Computed values

GGA-PBEsol gives InCd2AgS4 (#121) (-4.5% (001) biaxial strain) a minimum optical phonon frequency ω_min at the Γ point (imaginary modes negative) of 38.86 cm^-1.

r²SCAN gives Mn2CaSr3O5S2 (#119) (T/K = 300) a cubic anharmonic force as a percentage of the harmonic force at classical thermal displacements of 16, a percent of heat-carrying phonon scattering due to four-phonon processes of 10 and a coherences' conductivity κC as a percentage of total lattice thermal conductivity of 8.

r2SCAN+rVV10 gives ScP2S6 (#146) a ⟨V_Bader⟩(Sc) of 10.3 Å3, a ⟨V_Bader⟩(P) of 10.8 Å3 and a ⟨V_Bader⟩(S) of 28.6 Å3.

r²SCAN gives Al3PdNb12 (#47) a CIELAB lightness L* of 83, a CIELAB a* of 1, a CIELAB b* of 4 and a CIELAB chroma C* of 4.

r²SCAN predicts that Sr2MnHfS5 (Cmc21) has a size of the Hf NMR quadrupolar coupling CQ of 1358 MHz and a highest zero-field quadrupole resonance frequency of the Hf nuclei of 283 MHz.

r2SCAN+rVV10 gives C10H14F3NO3S (#4) a size of the S NMR quadrupolar coupling CQ of 36.2 MHz and a highest zero-field quadrupole resonance frequency of the S nuclei of 18.8 MHz.

r²SCAN predicts that Cu3La3Sb4 (#220) (T/K = 600) has a median heat-carrier speed of 2.2 km/s.

HSE06 gives K3SrMn2Cl9 (P-3m1) a calculated minimum direct band gap of 5.43 eV.

r2SCAN+rVV10 predicts that amorphous Si50K30P20 oxide (remark: a learned potential made the glass; this method failed its lab check; its conductivities tend to be low) has an AF thermal conductivity at room temperature of 0.527 W m-1 K-1 and a thermal diffusivity D at room temperature of 0.310 mm²/s.

r²SCAN predicts that Cs2MgSe2O6 (#166) has an E(VB) − E(VB−1) of 0.00 eV.

r2SCAN+U predicts that Mn2Ca3O8 (#166) has a magnetic moment of 0.00 μB per atom.

r2SCAN+rVV10 predicts that GaMg2AgTe4 (#82) has a cell volume per atom of 31.8 Å^3/atom.

r2SCAN shifted to the HSE06 gap gives RuRbTeO6 (#149) a calculated offset of the absorption onset above the band gap of 0.07 eV, a photon energy at which the direct absorption coefficient reaches 10 μm⁻¹ of 2.92 eV, a direct absorption coefficient at 589 nm of 0.00 per μm and an ideal solar cell efficiency η (thickness L = 0.5 μm, direct absorption) of 13.3 %.

r²SCAN gives InZr4B2Se (#187) (remark: doubtful) an electron-phonon coupling parameter of 0.703.

r²SCAN predicts that the (001) surface of Mn2Rb3Br7 (#139) (13.6-Å-thick slab) (remark: not the ground state) has a magnetic moment of 0.83 μB per atom.

r2SCAN+rVV10 gives LaBi3Te6 (P21/m) a ⟨V_Bader⟩(La) of 23.4 Å3, a ⟨V_Bader⟩(Bi) of 27.6 Å3 and a ⟨V_Bader⟩(Te) of 41.7 Å3.

r²SCAN predicts that PtMgSbO6 (#163) has a size of the Sb NMR quadrupolar coupling CQ of 98.8 MHz, a highest zero-field quadrupole resonance frequency of the Sb nuclei of 29.6 MHz, an oxygen electric field gradient (Vzz) of -10.4 ×10²¹ V/m², an asymmetry parameter of the electric field gradient at O of 0.68, a size of the O NMR quadrupolar coupling CQ of 6.42 MHz and a highest zero-field quadrupole resonance frequency of the O nuclei of 1.79 MHz.

r2SCAN+rVV10 predicts that In2HgTe3Se (#1) has a Bader partial charge averaged over Hg sites of 0.20 e, a Bader partial charge averaged over In sites of 0.88 e, a Bader partial charge averaged over Te sites of -0.43 e and a Bader partial charge averaged over Se sites of -0.69 e.

GGA-PBEsol predicts that Cu3Rh2Mo3 (#115) has an elastic tensor component C33 of 324.7 GPa, an elastic tensor component C44 of 104.7 GPa, a Voigt-Reuss-Hill Poisson ratio ν_VRH of 0.357, an isotropic aggregate VP of 5.670 km/s, a transverse sound velocity vt of the polycrystalline aggregate of 2.674 km/s and a Debye temperature from elastic constants of 376.4 K.

r2SCAN + SOC gives p-type transport in Ti2SrBaN4 (#99) (remark: The undoped crystal's own electrons and holes change the coefficient by 10 μV/K or more up to 10¹⁸ per cm³ at 900 K, and the second set's often at heavier doping and lower temperature too. Those values hang on the gap, and on giving electrons and holes the same relaxation time. r2SCAN usually makes a gap too narrow. HSE06 gives these bands a gap of 1.83 eV) a largest ratio of power factor to scattering time at room temperature of 34 ×10¹⁰ W/(m K² s), a largest ratio of power factor to scattering time at 600 K of 82 ×10¹⁰ W/(m K² s) and a largest ratio of power factor to scattering time at 900 K of 120 ×10¹⁰ W/(m K² s).

r²SCAN gives Ga5RuNi4 (#123) a ⟨V_Bader⟩(Ni) of 12.2 Å3, a ⟨V_Bader⟩(Ru) of 15.8 Å3 and a ⟨V_Bader⟩(Ga) of 11.7 Å3.

r2SCAN+rVV10 gives Sb2Po2S (#166) a first-neighbor distance r(Sb–S) of 2.93 Å and a first-neighbor distance r(Sb–Po) of 3.05 Å.

r2SCAN+rVV10 gives PdHg(101) deposited on P2O5(100) (remark: this method failed a lab check: work of separation) a work of separation (WoS) of 0.237 J/m^2.

HSE06 gives the (001) surface of IrLaGe (#198) (6.5-Å-thick slab) a DOS near EF (about ±0.2 eV) of 0.549 states/eV per atom.

HSE06 gives O on P's site next to a vacancy of P in zinc-blende GaP (F-43m) (remark: the host may rearrange around O_P–v_P(+2); O_P–v_P can rearrange into a lower defect; v_P can rearrange into a lower defect) a binding energy of the complex (> 0 is attractive) for Fermi energy at the valence band edge of -0.09 eV.

r²SCAN predicts that In2ZnMg (#166) has an unscreened Drude ħω_p of 8.05 eV, a minimum principal-axis bare plasma energy ħω_p,min of 6.13 eV, a lowest-energy plasmon of 11.43 eV, a plasmonic quality factor −ε1/ε2 at 633 nm of 1.1, a solar absorptance of an opaque sample of 16 % and a T_lum (film thickness 10 nm) of 11 %.

r²SCAN gives Ba3WN4 (Pbca) an electron occupation of the 5p subshell per barium atom of 6.0, a centre of gravity of the occupied Ba 5p states with respect to the top of the valence band of -11.86 eV, an electron occupation of the 5d subshell per tungsten atom of 3.9, a centre of gravity of the occupied W 5d states with respect to the top of the valence band of -2.79 eV, an electron occupation of the 2p subshell per nitrogen atom of 4.4 and a centre of gravity of the occupied N 2p states with respect to the top of the valence band of -1.47 eV.

r²SCAN predicts that AlNi6Cr (#123) has a N(EF) of 0.89 per eV per atom.

r²SCAN predicts that Al2MnZr6 (#189) has a largest sphere-integrated spin magnetic moment of 2.85 Bohr magnetons.

r²SCAN predicts that LaMgZnIn2 (I-4m2) has a lanthanum electric field gradient (Vzz) of 7.14 ×10²¹ V/m², an asymmetry parameter of the electric field gradient at La of 0.00, a size of the La NMR quadrupolar coupling CQ of 35.6 MHz, a highest zero-field quadrupole resonance frequency of the La nuclei of 7.62 MHz, a magnesium electric field gradient (Vzz) of -1.08 ×10²¹ V/m² and an asymmetry parameter of the electric field gradient at Mg of 0.00.

r2SCAN+U predicts that CuCaTeO5 (#15) has a magnetic moment of 0.00 μB per atom.

r2SCAN+rVV10 shifted to the HSE06 gap gives C14H20ClN (#4) a 589 nm refractive index along an indicatrix axis inclined at 19° to a of 1.67, a nb(589 nm) of 1.71 and a refractive index (589 nm, 31° from c) of 1.76.